Q: What does r2SCAN give for CrTi2S4 in C2/m?
A: The Vzz at the Cr nucleus is -1.73 ×10²¹ V/m², the chromium electric field gradient (EFG) asymmetry parameter is 0.14, the unsigned quadrupole coupling constant (QCC) of Cr is 6.29 MHz, the highest NQR transition frequency for Cr is 3.16 MHz, the Vzz at the Ti nucleus is -2.41 ×10²¹ V/m² and the titanium electric field gradient (EFG) asymmetry parameter is 0.21.

Task: estimate the r²SCAN+rVV10 result for rhombohedral rubidium ytterbium sulfide RbYbS₂ in R3̄m.
Answer: Vzz at the Rb nucleus -7.30 ×10²¹ V/m², rubidium electric field gradient (EFG) asymmetry parameter 0.00, unsigned quadrupole coupling constant (QCC) of Rb 23.6 MHz, highest NQR transition frequency for Rb 11.8 MHz, Vzz at the S nucleus 1.64 ×10²¹ V/m² and sulfur electric field gradient (EFG) asymmetry parameter 0.06

Q: What does r2SCAN give for orthorhombic Hf₂CuZn intermetallic in Amm2?
A: The Vzz at the Cu nucleus is 6.08 ×10²¹ V/m², the copper electric field gradient (EFG) asymmetry parameter is 0.08, the unsigned quadrupole coupling constant (QCC) of Cu is 32.4 MHz, the highest NQR transition frequency for Cu is 16.2 MHz, the Vzz at the Zn nucleus is 7.43 ×10²¹ V/m² and the zinc electric field gradient (EFG) asymmetry parameter is 0.05.

Q: What does r²SCAN+rVV10 give for Sr3Se2S in P-3m1?
A: The Vzz at the Se nucleus is 0.84 ×10²¹ V/m², the selenium electric field gradient (EFG) asymmetry parameter is 0.00, the Vzz at the S nucleus is -0.68 ×10²¹ V/m², the sulfur electric field gradient (EFG) asymmetry parameter is 0.00, the unsigned quadrupole coupling constant (QCC) of S is 1.15 MHz and the highest NQR transition frequency for S is 0.574 MHz.

Task: estimate the r²SCAN+rVV10 result for monoclinic cesium silver manganese telluride CsAgMnTe₃ in P2₁/m.
Answer: Vzz at the Mn nucleus -1.16 ×10²¹ V/m², manganese electric field gradient (EFG) asymmetry parameter 0.58, unsigned quadrupole coupling constant (QCC) of Mn 9.28 MHz and highest NQR transition frequency for Mn 2.63 MHz

Task: estimate the r2SCAN result for rhombohedral Na₂BaSr₂Sn₂ intermetallic in R3̄m.
Answer: Vzz at the Sn nucleus 2.54 ×10²¹ V/m² and tin electric field gradient (EFG) asymmetry parameter 0.00

Task: estimate the r²SCAN+rVV10 result for monoclinic sodium manganese selenide Na₃Mn₂Se₄ in C2/c.
Answer: Vzz at the Mn nucleus 3.66 ×10²¹ V/m², manganese electric field gradient (EFG) asymmetry parameter 0.29, unsigned quadrupole coupling constant (QCC) of Mn 29.2 MHz and highest NQR transition frequency for Mn 8.61 MHz

Q: What does r2SCAN give for tetragonal La₂PdPt₃Zn₄ intermetallic in P4̄m2?
A: The Vzz at the La nucleus is 2.58 ×10²¹ V/m², the lanthanum electric field gradient (EFG) asymmetry parameter is 1, the unsigned quadrupole coupling constant (QCC) of La is 12.9 MHz, the highest NQR transition frequency for La is 2.46 MHz, the Vzz at the Pd nucleus is 8.93 ×10²¹ V/m² and the palladium electric field gradient (EFG) asymmetry parameter is 0.00.

Task: estimate the r2SCAN result for rhombohedral Ta₆NbCo₆ intermetallic in R3̄m.
Answer: Vzz at the Nb nucleus -1.36 ×10²¹ V/m², niobium electric field gradient (EFG) asymmetry parameter 0.45, unsigned quadrupole coupling constant (QCC) of Nb 10.5 MHz, highest NQR transition frequency for Nb 1.72 MHz, Vzz at the Co nucleus -1.80 ×10²¹ V/m² and cobalt electric field gradient (EFG) asymmetry parameter 0.42

Task: estimate the r²SCAN+U result for tetragonal rubidium vanadium oxide Rb₂V₄O₉ in P4₂/m.
Answer: Vzz at the Rb nucleus 0.78 ×10²¹ V/m², rubidium electric field gradient (EFG) asymmetry parameter 0.40, unsigned quadrupole coupling constant (QCC) of Rb 2.53 MHz, highest NQR transition frequency for Rb 1.30 MHz, Vzz at the V nucleus 7.08 ×10²¹ V/m² and vanadium electric field gradient (EFG) asymmetry parameter 0.14

Task: estimate the r²SCAN+rVV10 result for monoclinic BiCmI₆ in C2.
Answer: Vzz at the Bi nucleus -2.65 ×10²¹ V/m², bismuth electric field gradient (EFG) asymmetry parameter 0.29, unsigned quadrupole coupling constant (QCC) of Bi 27.0 MHz and highest NQR transition frequency for Bi 4.47 MHz

Q: What does r²SCAN+rVV10 give for MgIn4GeSe8 in R3m?
A: The Vzz at the Mg nucleus is 0.01 ×10²¹ V/m², the Vzz at the Ge nucleus is -1.12 ×10²¹ V/m², the germanium electric field gradient (EFG) asymmetry parameter is 0.00, the unsigned quadrupole coupling constant (QCC) of Ge is 5.29 MHz and the highest NQR transition frequency for Ge is 0.882 MHz.

Task: estimate the r2SCAN result for Nd2NiB10 in Pbam.
Answer: Vzz at the Ni nucleus -5.39 ×10²¹ V/m², nickel electric field gradient (EFG) asymmetry parameter 0.86, unsigned quadrupole coupling constant (QCC) of Ni 21.1 MHz and highest NQR transition frequency for Ni 11.8 MHz

Task: estimate the r²SCAN+rVV10 result for monoclinic thallium cadmium uranium telluride Tl₃Cd₂UTe₆ in C2/m.
Answer: Vzz at the Cd nucleus -1.37 ×10²¹ V/m² and cadmium electric field gradient (EFG) asymmetry parameter 0.30

Task: estimate the r²SCAN+U result for orthorhombic strontium iron oxide Sr₂Fe₂O₅ in Pbam.
Answer: Vzz at the Sr nucleus -3.14 ×10²¹ V/m², strontium electric field gradient (EFG) asymmetry parameter 0.35, unsigned quadrupole coupling constant (QCC) of Sr 23.1 MHz, highest NQR transition frequency for Sr 3.82 MHz, Vzz at the Fe nucleus 4.55 ×10²¹ V/m² and iron electric field gradient (EFG) asymmetry parameter 0.68

Task: estimate the r2SCAN result for orthorhombic Fe₆NiRh₅ intermetallic in Immm.
Answer: Vzz at the Ni nucleus 1.95 ×10²¹ V/m², nickel electric field gradient (EFG) asymmetry parameter 0.01, unsigned quadrupole coupling constant (QCC) of Ni 7.63 MHz and highest NQR transition frequency for Ni 3.82 MHz